First-principles data

- ZnAl₁₀O₁₆ (space group R3m), T = 600 K: r2SCAN lattice contribution to the thermal conductivity parallel to a 10 W/mK, lattice thermal conductivity κ_l in the b direction 10 W/mK, lattice part of the thermal conductivity along c 9.4 W/mK
- CaFe2O4 (space group Pnma), at 300 K: r2SCAN+U lattice contribution to the thermal conductivity parallel to a 6.0 W/mK, lattice thermal conductivity κ_l in the b direction 11 W/mK, lattice part of the thermal conductivity along c 5.5 W/mK
- kurgantaite SrCaB₅O₉Cl·H₂O, T = 300 K: r2SCAN phonon thermal conductivity (κ_ph) 1.9 W/mK, isotopically pure κ_ph 2.0 W/mK, lattice thermal conductivity at a grain size of 100 nm 1.8 W/mK, phonon thermal diffusivity 0.88 mm²/s, C_V 2.19 MJ/(m³ K)
- rhombohedral barium titanium oxide (space group R3m), T = 300 K: r2SCAN phonon thermal conductivity (κ_ph) 7.3 W/mK, isotopically pure κ_ph 7.4 W/mK, lattice thermal conductivity at a grain size of 100 nm 5.1 W/mK, phonon thermal diffusivity 2.9 mm²/s, C_V 2.56 MJ/(m³ K), heat-capacity-weighted anharmonic phonon linewidth as a percentage of frequency 2.5 [experimental value: BaTiO3 (P4mm): thermal conductivity 3 W/(m K) (ceramic)]